AlPt<sub>7</sub> (space group #123)
functional: r2SCAN meta-GGA
conventional cell volume (Z = 1): 120.2 Å³

Pd<sub>5</sub>Tl (space group #65)
functional: PET-OMat-S (machine-learned potential)
conventional cell volume (12 atoms): 196.9 Å³

ZrTiZn (space group I4mm)
functional: DFT (PBEsol)
conventional cell volume (Z = 2): 106.2 Å³

GeSi<sub>3</sub>W<sub>2</sub> (space group #38)
functional: SevenNet-0 (machine-learned potential)
conventional cell volume: 169.5 Å³
number of formula units Z: 2

tetragonal IrV
functional: DFT (PBEsol)
conventional cell volume (Z = 1): 26.93 Å³

C<sub>3</sub>HfN<sub>3</sub>Zr<sub>5</sub> (space group #8)
functional: WC
conventional cell volume (Z = 2): 295.2 Å³

iridium (Ir) (space group #229)
functional: CHGNet 0.3.0 (machine-learned potential)
conventional cell volume: 30.22 Å³
number of atoms in the cell: 2

S<sub>2</sub>Sc<sub>2</sub>Te (space group #71)
functional: r2SCAN meta-GGA
conventional cell volume: 252.5 Å³
number of atoms in the cell: 10

P<sub>2</sub>Pt<sub>2</sub>U (space group #129)
functional: DFT-LDA
conventional cell volume: 164.6 Å³
number of formula units Z: 2

Ag<sub>2</sub>ErGdS<sub>4</sub> (space group #35)
functional: r2SCAN meta-GGA
conventional cell volume: 350.1 Å³
number of formula units Z: 2
volume per atom: 21.88 Å³

platinum (Pt) (space group #225)
functional: r2SCAN meta-GGA
conventional cell volume (4 atoms): 61.62 Å³
volume per atom: 15.41 Å³

melilite-type Na<sub>2</sub>O<sub>7</sub>V<sub>2</sub>Zn
functional: HSE06 hybrid DFT
conventional cell volume: 352.8 Å³
number of atoms in the cell: 24

Ni<sub>2</sub>S<sub>2</sub>Te (space group #187)
functional: r²SCAN+rVV10
conventional cell volume (Z = 3): 255.5 Å³

CKNO (space group #167)
functional: r²SCAN+rVV10
conventional cell volume (hexagonal axes, 72 atoms): 988.6 Å³
volume per atom: 13.73 Å³

CaF<sub>6</sub>InV (space group #149)
functional: PET-OMat-S (machine-learned potential)
conventional cell volume: 167.3 Å³
number of atoms in the cell: 9

body-centered cubic vanadium
functional: DFT (PBEsol)
conventional cell volume (2 atoms): 25.93 Å³

Cs3Cu8Se6 (space group C2/m)
functional: DFT (PBE)
conventional cell volume (34 atoms): 787.8 Å³

CuFeSb (space group #12)
functional: r2SCAN meta-GGA
conventional cell volume: 198.1 Å³
number of formula units Z: 4
volume per atom: 16.51 Å³

sphalerite zinc(II) selenide
functional: r2SCAN meta-GGA
conventional cell volume (8 atoms): 181.7 Å³

Y3SbSe6 (space group Cmc21)
functional: r²SCAN+rVV10
conventional cell volume (Z = 4): 1073 Å³

NdZn<sub>5</sub> (space group #191)
functional: r2SCAN meta-GGA
conventional cell volume: 103.4 Å³
number of formula units Z: 1

C<sub>20</sub>H<sub>14</sub>O<sub>2</sub> (space group #2)
functional: r²SCAN+rVV10
conventional cell volume: 643.0 Å³
number of formula units Z: 2

GePt<sub>7</sub> (space group #225)
functional: PET-OMAD-S (machine-learned potential)
conventional cell volume: 479.4 Å³
number of formula units Z: 4
volume per atom: 14.98 Å³

As<sub>4</sub>Ba<sub>3</sub>Mg<sub>2</sub> (space group #12)
functional: PET-OMat-S (machine-learned potential)
conventional cell volume (18 atoms): 546.3 Å³
volume per atom: 30.35 Å³